Simulation summary

According to HSE06 hybrid DFT, a (100)-oriented surface of C6H8KN5O2 (space group C2/c, No. 15) (top layer H, then H and H, from the bulk band edges) has a surface ionization energy of 6.3 eV. According to r2SCAN meta-GGA, a (10-14)-oriented surface of Ba3IrMn2O9 (space group R-3m, No. 166) (top layer Mn2O2, then 2 O, from the bulk band edges) has a surface ionization energy of 4.5 eV.